First-principles data

| Compound | Symmetry | Functional | Result |
|---|---|---|---|
| oxygen | Fmmm | HSE06 | calculated E_gap 4.38 eV |
| CmZnPO | R-3m | r²SCAN | ⟨q_Bader⟩(Cm) 1.96 e; ⟨q_Bader⟩(Zn) 0.65 e; ⟨q_Bader⟩(P) -1.26 e; ⟨q_Bader⟩(O) -1.35 e |